{"formula": "Au2IrSc3", "sg": "P4/mmm", "case": "193Ir Mössbauer effect", "xc": "DFT (r2SCAN)", "isomeric shift of iridium referred to Ir metal [mm/s]": 1.30}
{"formula": "IrLaRhSb2", "sg": "P4/nmm", "case": "193Ir Mössbauer effect", "xc": "DFT (r2SCAN)", "isomeric shift of iridium referred to Ir metal [mm/s]": -0.01}
{"formula": "InIr2Ti6", "sg": "C2/m", "case": "193Ir Mössbauer effect", "xc": "DFT (r2SCAN)", "isomeric shift of iridium referred to Ir metal [mm/s]": 1.59}
{"formula": "CuIrLa2O6", "sg": "C2/m", "case": "193Ir Mössbauer effect", "xc": "DFT (r2SCAN)", "isomeric shift of iridium referred to Ir metal [mm/s]": -0.90}
{"formula": "CaGaIrZn", "sg": "C2/m", "case": "193Ir Mössbauer effect", "xc": "DFT (r2SCAN)", "isomeric shift of iridium referred to Ir metal [mm/s]": 0.27}
{"formula": "IrNiTa", "sg": "Cmcm", "case": "193Ir Mössbauer effect", "xc": "DFT (r2SCAN)", "isomeric shift of iridium referred to Ir metal [mm/s]": 2.04}
{"formula": "IrNi2Sc3", "sg": "P-3m1", "case": "193Ir Mössbauer effect", "xc": "DFT (r2SCAN)", "isomeric shift of iridium referred to Ir metal [mm/s]": 2.22}
{"formula": "Ir2Al9", "sg": "P21/c", "case": "193Ir Mössbauer spectrum", "xc": "DFT (r2SCAN)", "isomeric shift of iridium referred to Ir metal [mm/s]": 0.70}
{"formula": "HfIr2SrTa", "sg": "I-4m2", "case": "193Ir Mössbauer effect", "xc": "DFT (r2SCAN)", "isomeric shift of iridium referred to Ir metal [mm/s]": 2.72}
{"formula": "FeGeIrMn", "sg": "Pmn2_1", "case": "193Ir Mössbauer effect", "xc": "DFT (r2SCAN)", "isomeric shift of iridium referred to Ir metal [mm/s]": 0.04}
{"formula": "IrLa6Pd5", "sg": "Immm", "case": "193Ir Mössbauer effect", "xc": "DFT (r2SCAN)", "isomeric shift of iridium referred to Ir metal [mm/s]": 2.55}
{"formula": "Ir2Nb2Sr", "sg": "I4/mmm", "case": "193Ir Mössbauer effect", "xc": "DFT (r2SCAN)", "isomeric shift of iridium referred to Ir metal [mm/s]": 2.84}